First-principles data

We ran r2SCAN+rVV10 on CrP$_2$Se$_6$ (R3) and found that its total magnetic moment is 2.00 μB/formula unit.

When HfMgLi$_2$O$_4$ (I$\bar{4}$m2) is calculated with r²SCAN, the total magnetic moment is 0.00 μB/formula unit.

When In$_7$SbSi$_8$O$_{28}$ (C2) is calculated with r2SCANh, the total magnetic moment is 0.00 μB/formula unit.

We ran GGA-PBEsol on Ni$_6$CoFeB$_4$ (Amm2) (remark: another spin order may be lower) and found that its total magnetic moment is 2.40 μB/formula unit.

We ran r2SCAN+rVV10 on W$_2$TaTlTe$_6$ (P$\bar{6}$2m) and found that its total magnetic moment is 0.00 μB/formula unit.

We ran r²SCAN on Al$_2$RhLi$_3$ (P$\bar{3}$m1) and found that its total magnetic moment is 0.00 μB/formula unit.

When V$_2$Pb$_3$SrO$_8$ (Amm2) is calculated with v2-sregTM (remark: another spin order may be lower), the total magnetic moment is 1.98 μB/formula unit.

We ran r²SCAN on Au$_5$Pd$_5$Mn$_2$ (C2/m) and found that its total magnetic moment is 9.42 μB/formula unit.

When CrScCAs (P6$_3$mc) is calculated with r²SCAN, the total magnetic moment is 0.00 μB/formula unit.

We ran r2SCAN+U+rVV10 on V$_3$OI$_7$ (P3m1) and found that its total magnetic moment is 6.00 μB/formula unit.

We ran r²SCAN on GaAlBN3 (P21) and found that its total magnetic moment is 0.00 μB/formula unit.

We ran vdW-DF-cx on PdTe2 (P-3m1) and found that its total magnetic moment is 0.00 μB/formula unit.

When MgLa$_2$Si$_2$Te$_2$ (R$\bar{3}$m) is calculated with r²SCAN, the total magnetic moment is 0.00 μB/formula unit.

When HCrO2 (Pmn21) is calculated with r²SCAN (remark: not the ground state), the total magnetic moment is 3.0 μB/formula unit.

When In$_3$PdNa$_3$O$_8$ (R$\bar{3}$m) is calculated with r²SCAN, the total magnetic moment is 0.00 μB/formula unit.

We ran r²SCAN on Tl$_2$TeCl$_6$ (Fm$\bar{3}$m) and found that its total magnetic moment is 0.00 μB/formula unit.